| Compound | Symmetry | System | Method | Constant-volume heat capacity CV at 298 K (MLIP, harmonic approximation) [J/(mol K)] |
|---|---|---|---|---|
| CaY2Pd3Al3 | Amm2 | element: Al | a learned potential, harmonic, at constant volume, without any electrons' part, on a structure that the potential relaxed and DFT didn't | 212.4 |
| La2SnO4 | C2/c | - | PET-MAD, harmonic, at constant volume, on a structure that the potential relaxed and DFT didn't | 150.5 |
| Ta3Sb4 | C2/m | - | PET-MAD, harmonic, at constant volume, on a structure that the potential relaxed and DFT didn't | 168.0 |
| MoMnSb2 | P2_1/m | - | PET-OMat, harmonic, at constant volume, on a structure that the potential relaxed and DFT didn't | 95.2 |
| NiAl2Se | R-3m | - | a learned potential, harmonic, at constant volume, without any electrons' part, on a structure that the potential relaxed and DFT didn't | 90.0 |
| yttrium monocarbide (YC) | C2/m | - | PET-OMat, harmonic, at constant volume, on a structure that the potential relaxed and DFT didn't | 41.6 |
| Ca3RuCu2 | Cmcm | - | PET-MAD, harmonic, at constant volume, on a structure that the potential relaxed and DFT didn't | 143.4 |
| Ni3ZrO5 | Pc | - | PET-OMat, harmonic, at constant volume, on a structure that the potential relaxed and DFT didn't | 181.8 |
| Al2CS | R-3m | - | a learned potential, harmonic, at constant volume, without any electrons' part, on a structure that the potential relaxed and DFT didn't | 71.6 |
| In2Sn2O5 | P2_1/c | - | PET-MAD, harmonic, at constant volume, on a structure that the potential relaxed and DFT didn't | 186.3 |
| MgScSbO5 | Cmc2_1 | - | PET-MAD, harmonic, at constant volume, on a structure that the potential relaxed and DFT didn't | 147.2 |
| SrSn2O5 | Pbam | - | PET-MAD, harmonic, at constant volume, on a structure that the potential relaxed and DFT didn't | 155.2 |